Computed values

At the HSE06 level, F8GePd in #44 shows a unit cell volume of 243.2 Å³ and a number of atoms in the cell of 20.

At the r2SCAN level, ordered CdS0.6Se0.4 in #119 shows a unit cell volume (20 atoms) of 534.4 Å³.

At the r2SCAN level, rubidium lutetium hafnium oxide (RbLuHfO4) in #10 shows a unit cell volume (Z = 1) of 125.4 Å³.

According to HSE06, VMnFeSn in F-43m has a unit cell volume (16 atoms) of 205.4 Å³.

At the LDA level, BiSbOS2 in P4/nmm shows a unit cell volume of 202.3 Å³, a number of atoms in the cell of 10 and a volume per atom of 20.23 Å³.

According to r2SCAN+U, AgCoPO4 in P-1 has a unit cell volume of 327.9 Å³ and a number of atoms in the cell of 28.

According to r2SCAN+U, Ag7CuF12 in P-1 has a unit cell volume (Z = 1) of 282.8 Å³.

At the HSEsol level, PdAl intermetallic in #166 shows a unit cell volume (hexagonal axes) of 83.61 Å³ and a number of formula units Z of 3.

At the PBE+D3(BJ) level, GaAs (gallium(III) arsenide) in #194 shows a unit cell volume of 75.95 Å³ and a number of formula units Z of 2.

At the PET-OMat-S (machine-learned potential) level, L10 CdPd shows a unit cell volume (Z = 1) of 35.12 Å³.

At the PBEsol level, barium cadmium oxide (Ba2CdO3) in #71 shows a unit cell volume (Z = 2) of 213.5 Å³.

At the HSE06 level, cadmium zirconium oxide (CdZr3O) in #63 shows a unit cell volume of 362.5 Å³, a number of formula units Z of 4 and a volume per atom of 18.12 Å³.

According to HSE06, ordered Zr1.5Ti0.5HfGe2 in #38 has a unit cell volume (20 atoms) of 372.4 Å³ and a volume per atom of 18.62 Å³.

According to r2SCAN, cobalt ruthenium oxide (Co2RuO4) in #74 has a unit cell volume (Z = 4) of 280.0 Å³ and a volume per atom of 10.00 Å³.

According to r2SCAN+rVV10, RbCoCl3 in P4/mmm has a unit cell volume (Z = 1) of 114.4 Å³ and a volume per atom of 22.88 Å³.

At the r2SCAN level, nickel zinc nitride (Ni3ZnN) in #63 shows a unit cell volume of 204.2 Å³ and a number of atoms in the cell of 20.

At the r2SCAN+SOC level, Sc3LiAl2 intermetallic in #123 shows a unit cell volume of 119.8 Å³, a number of atoms in the cell of 6 and a volume per atom of 19.96 Å³.

At the MACE-MPA-0 (machine-learned potential) level, GeS (germanium monosulfide) in #160 shows a unit cell volume (hexagonal axes) of 126.0 Å³ and a number of formula units Z of 3.

At the PBEsol level, Al4Si2SeS in I-42m shows a unit cell volume of 358.8 Å³, a number of atoms in the cell of 16 and a volume per atom of 22.43 Å³.

At the r2SCAN level, SrO (strontia) in #194 shows a unit cell volume of 67.64 Å³ and a number of atoms in the cell of 4.

According to r2SCAN+rVV10, Sc2Te3 (scandium(III) telluride) in #71 has a unit cell volume (Z = 2) of 299.9 Å³.

At the r2SCAN+rVV10 level, LaBi2Te in Cmcm shows a unit cell volume (16 atoms) of 537.4 Å³.

At the PBEsol level, Nb2Pt intermetallic in #140 shows a unit cell volume of 207.7 Å³, a number of formula units Z of 4 and a volume per atom of 17.31 Å³.

According to LDA, B2NP in #115 has a unit cell volume of 67.56 Å³, a number of formula units Z of 2 and a volume per atom of 8.445 Å³.